MACE-MPA-0 (machine-learned potential) gives Li3Ag3SbAs (space group P3m1) a unit cell volume (Z = 1) of 153.4 Å³.
CHGNet 0.3.0 (machine-learned potential) predicts that CsBiF4 (space group R-3m) has a unit cell volume (hexagonal axes) of 363.5 Å³, a number of formula units Z of 3 and a volume per atom of 20.19 Å³.
vdW-DF3-opt2 gives SrAl2GaSi (space group I4mm) a unit cell volume (10 atoms) of 204.8 Å³.
MACE-MPA-0 (machine-learned potential) gives TaZr2 (space group I4/mmm) a unit cell volume (6 atoms) of 132.0 Å³.
r²SCAN gives Cs2AuSn (space group P-4m2) a unit cell volume (16 atoms) of 722.6 Å³.
PET-OMAD-S (machine-learned potential) predicts that YSe (space group Immm) has a unit cell volume of 92.08 Å³ and a number of atoms in the cell of 4.
MACE-MPA-0 (machine-learned potential) predicts that Sr2Ca4Te3Se3 (space group C2/m) has a unit cell volume (Z = 2) of 751.3 Å³.
r²SCAN predicts that Sr2PtAg2 (space group Cmcm) has a unit cell volume of 533.8 Å³ and a number of formula units Z of 4.
PET-OMat-S (machine-learned potential) predicts that pyrite-type PdS2 (space group Pa-3) has a unit cell volume (Z = 4) of 210.7 Å³.
PBEsol gives ZnCd7S2Se4Te2 (space group Imm2) a unit cell volume of 894.8 Å³ and a number of atoms in the cell of 32.
r²SCAN predicts that Cd4Se3S (space group P-43m) has a unit cell volume of 224.1 Å³ and a number of formula units Z of 1.
PET-OMAD-S (machine-learned potential) predicts that Ba4Zn (space group I4/m) has a unit cell volume of 468.6 Å³ and a number of atoms in the cell of 10.
vdW-DF3-opt2 predicts that Na2BaSrB2O6 (space group Cm) has a unit cell volume of 307.6 Å³ and a number of atoms in the cell of 24.
r2SCAN+D3(BJ)-ATM predicts that SrAu2AgGe (space group Imm2) has a unit cell volume of 218.4 Å³ and a number of formula units Z of 2.
r²SCAN gives PbO2 (space group Fm-3m) a unit cell volume of 150.5 Å³ and a number of formula units Z of 4.
PBEsol gives YScLa2O6 (space group P-3m1) a unit cell volume of 158.3 Å³ and a number of formula units Z of 1.
PET-OMat-S (machine-learned potential) predicts that Hf3NbAg4Ge8 (space group I4mm) has a unit cell volume (Z = 2) of 571.8 Å³.
PET-MAD-S 1.6 (machine-learned potential) gives sudburyite (PdSb) (space group P6_3/mmc) a unit cell volume (4 atoms) of 83.22 Å³ and a volume per atom of 20.81 Å³.
r²SCAN predicts that Zr2Ni9Ge (space group P4/mmm) has a unit cell volume (Z = 1) of 146.5 Å³.
r2SCAN+U predicts that CaMn2O4 (space group P-1) has a unit cell volume of 87.43 Å³, a number of formula units Z of 1 and a volume per atom of 12.49 Å³.
PET-MAD-S 1.6 (machine-learned potential) gives LaCuOS (space group P4/nmm) a unit cell volume of 134.0 Å³, a number of atoms in the cell of 8 and a volume per atom of 16.74 Å³.
r2SCAN+rVV10 gives BPH4 (space group Pmn2_1) a unit cell volume of 123.8 Å³, a number of atoms in the cell of 12 and a volume per atom of 10.32 Å³.
r²SCAN predicts that Zr2S (space group Cmcm) has a unit cell volume of 245.2 Å³, a number of atoms in the cell of 12 and a volume per atom of 20.44 Å³.
PBE+D3(BJ) predicts that CuSb2GaSe5 (space group P3m1) has a unit cell volume of 201.4 Å³ and a number of formula units Z of 1.